Computed values

## monoclinic Nb4Te17I4 (space group C2/c)
r2SCAN+rVV10 results
average Nb Bader charge: 1.22 e
average Te Bader charge: -0.18 e
average I Bader charge: -0.44 e

## tetragonal MoNi9Zn2 (space group P4/mmm)
r²SCAN results
average Mo Bader charge: 0.80 e
average Ni Bader charge: -0.16 e
average Zn Bader charge: 0.31 e

## trigonal Ba2Sn6Bi (space group P-3m1)
r²SCAN results
average Ba Bader charge: 1.24 e
average Sn Bader charge: -0.38 e
average Bi Bader charge: -0.19 e

## SbXe2F9 (space group Cc)
r2SCAN+rVV10 results
average Sb Bader charge: 3.40 e
average Xe Bader charge: 1.32 e
average F Bader charge: -0.67 e

## hexagonal LaRh6GeSb3 (space group P-6m2)
r²SCAN results
average La Bader charge: 1.54 e
average Rh Bader charge: -0.43 e
average Ge Bader charge: 0.41 e
average Sb Bader charge: 0.22 e

## monoclinic KSr2SbBr8 (space group P2/m)
r2SCAN+rVV10 results
average K Bader charge: 0.84 e
average Sr Bader charge: 1.60 e
average Sb Bader charge: 1.48 e
average Br Bader charge: -0.69 e

## Sr4CaFe2O6S2 (space group P-4m2)
r²SCAN results
average Sr Bader charge: 1.58 e
average Ca Bader charge: 1.47 e
average Fe Bader charge: 1.71 e
average O Bader charge: -1.36 e
average S Bader charge: -1.51 e

## hexagonal La5AgPb3 (space group P63/mcm)
r²SCAN results
average La Bader charge: 1.25 e
average Ag Bader charge: -0.87 e
average Pb Bader charge: -1.79 e

## orthorhombic CaIr2Al5 (space group Immm)
r²SCAN results
average Ca Bader charge: 1.42 e
average Ir Bader charge: -4.49 e
average Al Bader charge: 1.51 e

## Zr2MnPd9 (space group P4/mmm)
r²SCAN results
average Zr Bader charge: 1.81 e
average Mn Bader charge: 0.93 e
average Pd Bader charge: -0.51 e

## cubic Fe2IrGe (space group F-43m)
r²SCAN results
average Fe Bader charge: 0.43 e
average Ir Bader charge: -1.12 e
average Ge Bader charge: 0.26 e

## tetragonal NbIrAl2 (space group P4/mmm)
r²SCAN results
average Nb Bader charge: 0.01 e
average Ir Bader charge: -2.80 e
average Al Bader charge: 1.40 e